[r2SCAN] triclinic Li6Pu2O7 (P-1): separation of the two highest valence bands in the VBM spin channel = 0.06 eV
[r²SCAN+U] PbFe3(PO4)(SO4)(OH)6 (R3m): separation of the two highest valence bands in the VBM spin channel = 0.04 eV
[r²SCAN+rVV10] monoclinic Rb3ScPu2Te6 (C2/m): separation of the two highest valence bands in the VBM spin channel = 0.17 eV
[r2SCAN] hexagonal Gd3MgAlS7 (P63): separation of the two highest valence bands in the VBM spin channel = 0.00 eV
[r2SCAN] triclinic Ac2BiIrO8 (P-1): separation of the two highest valence bands in the VBM spin channel = 0.11 eV
[r²SCAN+U] orthorhombic Mg2NiO3 (Immm): separation of the two highest valence bands in the VBM spin channel = 0.08 eV
[r²SCAN+U] monoclinic Ca2TaMoO6 (P21/m): separation of the two highest valence bands in the VBM spin channel = 0.00 eV
[r²SCAN+rVV10] monoclinic KCmSiSe4 (P21): separation of the two highest valence bands in the VBM spin channel = 0.01 eV
[r²SCAN+rVV10] tetragonal Tl2CuCdCl6 (I4/m): separation of the two highest valence bands in the VBM spin channel = 0.03 eV
[r2SCAN] Tl2Ag5F12 (P-1): separation of the two highest valence bands in the VBM spin channel = 0.00 eV
[r²SCAN+U+rVV10] monoclinic Cs3LiV2Cl9 (C2/m): separation of the two highest valence bands in the VBM spin channel = 0.41 eV
[r²SCAN+rVV10] Ca3ZnP (Pnma): separation of the two highest valence bands in the VBM spin channel = 0.00 eV
[r2SCAN] hexagonal CaMnZnH6 (P63/mmc): separation of the two highest valence bands in the VBM spin channel = 0.23 eV
[r²SCAN+rVV10] Rb3AgPu2S6 (C2/m): separation of the two highest valence bands in the VBM spin channel = 0.00 eV
[r²SCAN+rVV10] MgCdMnTe3 (P3m1): separation of the two highest valence bands in the VBM spin channel = 0.03 eV
[r²SCAN+U] monoclinic RbCuFe(PO4)2 (P21/c): separation of the two highest valence bands in the VBM spin channel = 0.00 eV